First-principles data

Ga4RuY [Pmma, No. 51]
functional: r²SCAN
interband contribution to ε2 at 0.5 eV: 22
interband contribution to ε2 at 0.75 eV: 19
interband contribution to ε2 at 1 eV: 23
interband contribution to ε2 at 1.25 eV: 25
interband contribution to ε2 at 1.5 eV: 28
interband contribution to ε2 at 2 eV: 21

Fe3Mo [Fm-3m, No. 225]
functional: r²SCAN
interband contribution to ε2 at 0.5 eV: 76
interband contribution to ε2 at 0.75 eV: 62
interband contribution to ε2 at 1 eV: 39
interband contribution to ε2 at 1.25 eV: 31
interband contribution to ε2 at 1.5 eV: 33
interband contribution to ε2 at 2 eV: 28

Hf4LaN6 [Cmcm, No. 63]
functional: r²SCAN
interband contribution to ε2 at 0.5 eV: 11
interband contribution to ε2 at 0.75 eV: 16
interband contribution to ε2 at 1 eV: 8.9
interband contribution to ε2 at 1.25 eV: 5.7
interband contribution to ε2 at 1.5 eV: 1.7
interband contribution to ε2 at 2 eV: 0.80

PtFeO4 [Cmmm, No. 65]
functional: r2SCAN+U
interband contribution to ε2 at 0.5 eV: 22
interband contribution to ε2 at 0.75 eV: 9.9
interband contribution to ε2 at 1 eV: 4.0
interband contribution to ε2 at 1.25 eV: 2.8
interband contribution to ε2 at 1.5 eV: 2.7
interband contribution to ε2 at 2 eV: 2.9

Mo2W3Ta2 [C2/m, No. 12]
functional: r²SCAN
interband contribution to ε2 at 0.5 eV: 40
interband contribution to ε2 at 0.75 eV: 44
interband contribution to ε2 at 1 eV: 40
interband contribution to ε2 at 1.25 eV: 34
interband contribution to ε2 at 1.5 eV: 30
interband contribution to ε2 at 2 eV: 24

Au11SrGe [C2/m, No. 12]
functional: r²SCAN
interband contribution to ε2 at 0.5 eV: 109
interband contribution to ε2 at 0.75 eV: 71
interband contribution to ε2 at 1 eV: 45
interband contribution to ε2 at 1.25 eV: 32
interband contribution to ε2 at 1.5 eV: 21
interband contribution to ε2 at 2 eV: 13

Pt2Rh3V [Cmmm, No. 65]
functional: r²SCAN
interband contribution to ε2 at 0.5 eV: 182
interband contribution to ε2 at 0.75 eV: 105
interband contribution to ε2 at 1 eV: 79
interband contribution to ε2 at 1.25 eV: 67
interband contribution to ε2 at 1.5 eV: 61
interband contribution to ε2 at 2 eV: 36

AlAuAgCu [F-43m, No. 216]
functional: r²SCAN
interband contribution to ε2 at 0.5 eV: 48
interband contribution to ε2 at 0.75 eV: 9.7
interband contribution to ε2 at 1 eV: 3.8
interband contribution to ε2 at 1.25 eV: 1.9
interband contribution to ε2 at 1.5 eV: 1.1
interband contribution to ε2 at 2 eV: 0.59

AuPd3Zr8 [P4/mmm, No. 123]
functional: r²SCAN
interband contribution to ε2 at 0.5 eV: 43
interband contribution to ε2 at 0.75 eV: 52
interband contribution to ε2 at 1 eV: 40
interband contribution to ε2 at 1.25 eV: 28
interband contribution to ε2 at 1.5 eV: 33
interband contribution to ε2 at 2 eV: 27

BaPt2Cd4 [P42/mnm]
functional: r²SCAN
interband contribution to ε2 at 3 eV: 12
interband contribution to ε2 at 5 eV: 4.0

IrNi2Sc4 [R-3m, No. 166]
functional: r²SCAN
interband contribution to ε2 at 3 eV: 9.8
interband contribution to ε2 at 5 eV: 9.3

Co2Y [P6/mmm, No. 191]
functional: r²SCAN
interband contribution to ε2 at 3 eV: 17
interband contribution to ε2 at 5 eV: 4.8

BaRhPd2Ga4 [R-3m]
functional: r²SCAN
interband contribution to ε2 at 3 eV: 8.2
interband contribution to ε2 at 5 eV: 6.5

GaLa2Ge3 [Fmmm, No. 69]
functional: r²SCAN
interband contribution to ε2 at 3 eV: 11
interband contribution to ε2 at 5 eV: 7.0

Y6BSe5 [C2/m, No. 12]
functional: r²SCAN
interband contribution to ε2 at 3 eV: 3.9
interband contribution to ε2 at 5 eV: 7.9

Sr2RhCuAl4 [Amm2]
functional: r²SCAN
interband contribution to ε2 at 0.5 eV: 77
interband contribution to ε2 at 0.75 eV: 55
interband contribution to ε2 at 1 eV: 30
interband contribution to ε2 at 1.25 eV: 21
interband contribution to ε2 at 1.5 eV: 15
interband contribution to ε2 at 2 eV: 8.8

Pt2NiV [Pmmn, No. 59]
functional: r²SCAN
interband contribution to ε2 at 3 eV: 20
interband contribution to ε2 at 5 eV: 8.1

LaIr2In5 [Immm]
functional: r²SCAN
interband contribution to ε2 at 0.5 eV: 40
interband contribution to ε2 at 0.75 eV: 41
interband contribution to ε2 at 1 eV: 36
interband contribution to ε2 at 1.25 eV: 30
interband contribution to ε2 at 1.5 eV: 22
interband contribution to ε2 at 2 eV: 18

BaZnGa3 [I-4m2]
functional: r²SCAN
interband contribution to ε2 at 0.5 eV: 69
interband contribution to ε2 at 0.75 eV: 26
interband contribution to ε2 at 1 eV: 15
interband contribution to ε2 at 1.25 eV: 15
interband contribution to ε2 at 1.5 eV: 18
interband contribution to ε2 at 2 eV: 26

mooihoekite (Fe9Cu9S16)
functional: r²SCAN
interband contribution to ε2 at 3 eV: 4.6
interband contribution to ε2 at 5 eV: 3.7

GaPt2Ca8 [C2/m, No. 12]
functional: r²SCAN
interband contribution to ε2 at 0.5 eV: 52
interband contribution to ε2 at 0.75 eV: 37
interband contribution to ε2 at 1 eV: 33
interband contribution to ε2 at 1.25 eV: 26
interband contribution to ε2 at 1.5 eV: 21
interband contribution to ε2 at 2 eV: 10

Sn3NiLa2 [Cm, No. 8]
functional: r²SCAN
interband contribution to ε2 at 0.5 eV: 80
interband contribution to ε2 at 0.75 eV: 47
interband contribution to ε2 at 1 eV: 38
interband contribution to ε2 at 1.25 eV: 30
interband contribution to ε2 at 1.5 eV: 27
interband contribution to ε2 at 2 eV: 20

Cs2CoBr4Cl2 [Immm]
functional: r2SCAN+U+rVV10
interband contribution to ε2 at 0.5 eV: 13
interband contribution to ε2 at 0.75 eV: 6.7
interband contribution to ε2 at 1 eV: 4.9
interband contribution to ε2 at 1.25 eV: 1.8
interband contribution to ε2 at 1.5 eV: 0.68
interband contribution to ε2 at 2 eV: 0.40

PdLa2Si2 [C2/m, No. 12]
functional: r²SCAN
interband contribution to ε2 at 0.5 eV: 52
interband contribution to ε2 at 0.75 eV: 29
interband contribution to ε2 at 1 eV: 20
interband contribution to ε2 at 1.25 eV: 18
interband contribution to ε2 at 1.5 eV: 17
interband contribution to ε2 at 2 eV: 17